First-principles data

| Formula | Symmetry | Functional | Result |
|---|---|---|---|
| BaNb₂F₁₁ | Ibam | r2SCAN meta-GGA | shortest Nb–F bond length 1.94 Å; shortest Ba–F bond length 2.65 Å |
| C₉H₁₆N₂O₇S | P2₁ | r²SCAN+rVV10 | shortest H–O bond length 0.98 Å; shortest H–N bond length 1.03 Å; shortest C–H bond length 1.09 Å; shortest C–O bond length 1.21 Å; nearest-neighbour C–C distance 1.35 Å; shortest C–N bond length 1.37 Å |
| CuBeGaSe₃ | Cm | r2SCAN meta-GGA | shortest Be–Se bond length 2.20 Å; shortest Ga–Se bond length 2.38 Å; shortest Cu–Se bond length 2.39 Å |
| C₁₇H₁₇N₃O₄ | P1 | r²SCAN+rVV10 | nearest-neighbour C–C distance 1.37 Å |
| TaVSi | P4/nmm | r2SCAN meta-GGA | nearest-neighbour V–V distance 2.50 Å; shortest V–Si bond length 2.51 Å; shortest Ta–Si bond length 2.61 Å |
| Co₅GaB₂ | Immm | r2SCAN meta-GGA | shortest Co–B bond length 2.03 Å; shortest Co–Ga bond length 2.48 Å |
| PaPuS₄ | P4/mmm | r2SCAN meta-GGA | shortest Pa–S bond length 2.79 Å; shortest Pu–S bond length 2.86 Å |
| Cu₂SeS | P4̄m2 | r2SCAN meta-GGA | shortest Cu–S bond length 2.23 Å; shortest Cu–Se bond length 2.36 Å |